Calculated properties

## ZrBaN$_{2}$ [P4/nmm]
r2SCAN results
lowest optical phonon at the zone centre (negative if imaginary): 77.95 cm⁻¹
mean lattice thermal conductivity at 300 K: 5.608 W/(m K)
lattice thermal conductivity across the c axis at 300 K: 6.333 W/(m K)
mean lattice thermal conductivity at 300 K with a single isotope of each element: 5.640 W/(m K)

## Sr2ScHfO6 [C2/m]
r2SCAN results
density: 5.99 g/cm³

## La2C2Se [C2/c]
r2SCAN results
daylight through a 10 nm film: 64 %
width of hyperbolic range: 0.93 eV
mean interband ε2 from 800 to 2500 nm: 16

## Bi$_{3}$Zn$_{3}$Zr$_{10}$ [P$\bar{6}$2m]
r2SCAN results
unscreened plasma energy of free electrons: 2.14 eV
least unscreened plasma energy over polarisations: 1.45 eV
lowest plasmon: 16.37 eV
sunlight absorbed by an opaque piece: 47 %
daylight through a 10 nm film: 25 %
width of hyperbolic range: 0.00 eV

## Al$_{7}$P$_{4}$Sb$_{2}$As [P1]
PET-MAD-S 1.6 (machine-learned potential) results
energy of formation: -0.5 eV/atom

## ZnHgBeTe$_{3}$ (010) [Imm2], 4.3 Å film
LDA results
surface ionization energy: 5.1 eV

## AgPt$_{4}$ [I4/m]
MACE-MPA-0 (machine-learned potential) results
remark: without LO-TO splitting
top optical phonon: 170 cm-1

## AgTi$_{2}$Hf [P4/mmm]
r2SCAN results
unscreened plasma energy of free electrons: 2.32 eV
lowest plasmon: 11.35 eV
plasmonic quality −ε1/ε2 at 633 nm: 0.34
sunlight absorbed by an opaque piece: 39 %
daylight through a 10 nm film: 23 %
width of hyperbolic range: 0.00 eV

## anti-Ruddlesden-Popper Na$_{4}$OI$_{2}$
r2SCAN results
highest polar longitudinal frequency: 424 cm-1

## Pt$_{5}$Co$_{3}$Ti [Imm2]
OFR2 results
remark: doubtful: it includes the strain energy of another functional's geometry
energy of formation: -0.3 eV/atom

## NiAcSbH [P3m1]
r2SCAN results
electrons per atom (filled shells, Ac 6d): 2.2
electrons per atom (filled shells, Ac 5f): 0.5
band centre from the Fermi level (filled shells, Ac 5f): -2.86 eV
electrons per atom (filled shells, Ni 3d): 8.9
band centre from the Fermi level (filled shells, Ni 3d): -1.62 eV
electrons per atom (filled shells, Sb 5s): 1.4

## Li2MoTe4 [I-42m]
rev-vdW-DF2 results
density: 4.590 g/cm³
mean distance to the nearest neighbour: 2.617 Å
lattice constant a: 6.424 Å
lattice constant c: 10.88 Å
mean distance from the Li site to its 6 nearest neighbours: 2.910 Å

## VCsOBr$_{4}$ [C2]
r²SCAN+rVV10 shifted to the HSE06 gap results
refractive index at long wavelengths: 2.08
electronic permittivity: 4.31
refractive index at 589 nm: 2.43
birefringence at long wavelengths: 0.335
birefringence at 589 nm: 0.792
onset of direct absorption at 1 per μm: 1.90 eV

## Re$_{2}$LiCsO$_{8}$ [P$\bar{3}$m1]
r²SCAN shifted to the HSE06 gap results
refractive index at long wavelengths: 1.77
electronic permittivity: 3.12
refractive index at 589 nm: 1.80
birefringence at long wavelengths: 0.011
birefringence at 589 nm: 0.012
Abbe number: 32

## Ga$_{4}$NSb$_{3}$ [Pmm2]
HSE06 results
lowest optical phonon at the zone centre (negative if imaginary): -89.57 cm⁻¹

## Zn$_{2}$SrAsN [Cmcm]
HSE06 results
calculated least direct gap: 0.73 eV
calculated band gap with spin-orbit coupling: 0.66 eV

## RhScP [P$\bar{6}$2m]
r2SCAN results
mean interband ε2 from 800 to 2500 nm: 17

## Mg3Ti4O8 [Immm]
r²SCAN+U results
largest atomic moment: 0.94 μB
magnetisation: 0.00 T
size of the spin polarisation at Fermi level: 0.00 %
lead of parallel spins over the best other order: -116 meV per magnetic atom

## Zn$_{3}$Cd$_{3}$MgTe$_{7}$ [R3m]
PET-OMat-S (machine-learned potential) results
shear modulus (Hill average): 15.34 GPa
Young's modulus (Hill average): 40.41 GPa
elastic constant C11: 59.48 GPa
elastic constant C12: 26.26 GPa
elastic constant C13: 22.81 GPa
elastic constant C33: 69.78 GPa

## NiCoCuO$_{4}$ [Imma], Va$_\text{Co}^{0}$, 28-atom cell, from the pure elements
r²SCAN+rVV10 results
remark: doubtful: it includes the strain energy of another functional's geometry
defect formation energy: 4.6 eV

## In$_{3}$CsO$_{5}$ [Pnma]
r2SCAN results
elastic constant (C44): 40.1 GPa
elastic constant (C55): 26.2 GPa
elastic constant (C66): 30.4 GPa

## CuScGe [P$\bar{6}$2m]
r2SCAN results
plasma energy: 1.9 eV
root mean square Fermi speed: 0.38 ×10⁶ m/s
coupling weighted logarithmic mean phonon energy: 20 meV
coupling weighted root mean square phonon energy: 24 meV
lambda times mean square phonon energy: 61 meV²
phonon energy below which half of lambda lies: 22 meV

## SnNi$_{2}$Y$_{2}$ (011) [Immm], top layer YNi, then Sn
r2SCAN results
surface energy: 1.4 J/m2

## Hg$_{2}$Cd$_{2}$BeTe$_{5}$ [P1]
mBJ results
mean electron mass: 0.12 m_e

## MgCaSe$_{2}$ [R$\bar{3}$m], at 300 K
r2SCAN results
median free path (heat carriers): 14 nm
median speed (heat carriers): 2.5 km/s
median lifetime (heat carriers): 6.5 ps

## orthorhombic lanthanum copper oxide
mBEEF results
calculated band gap: 0.0 eV

## Ni$_{3}$Th$_{3}$Sb$_{4}$ [I$\bar{4}$3d], Va$_\text{Ni}^{0}$, Ni-rich
r2SCAN results
defect formation energy: 0.7 eV

## Tl3UCl6 [P21/c]
r²SCAN+U results
sizes of spin moments (with spin-orbit coupling, U): 2.60 μB
net spin moment (with spin-orbit coupling): 2.90 μB per formula unit

## Al$_{2}$SiTe [I$\bar{4}$2d]
revTPSS results
remark: doubtful
mean electron mass: 0.32 m_e

## SnGa$_{2}$O$_{4}$ [Ama2], Va$_\text{O}$
the study of a defect (r²SCAN, against HSE06's band edges) results
defect's formation energy in mid-gap, under the growth that favours it: 0.81 eV

## Li3YBi2 [P-3m1], electrons
HSE06 with spin–orbit coupling results
highest power factor over relaxation time (300 K): 10 ×10¹⁰ W/(m K² s)
highest power factor over relaxation time (600 K): 31 ×10¹⁰ W/(m K² s)
highest power factor over relaxation time (900 K): 52 ×10¹⁰ W/(m K² s)

## ZrO$_{2}$ (zirconium(IV) oxide) [P2$_{1}$/c], vacancy-assisted diffusion of substitutional Y on Zr sites, monoclinic, q = -5
r2SCAN results
remark: The guest and the vacancy have formal charges of one sign, so they may repel, and be kept together only by the definition
migration barrier (along [0 0 1]): 2.37 eV
top of the highest hop in which the guest moves: 2.23 eV
upper bound on the migration barrier (within the (1 0 0) plane): 2.85 eV
upper bound on the migration barrier (in all three dimensions): 3.74 eV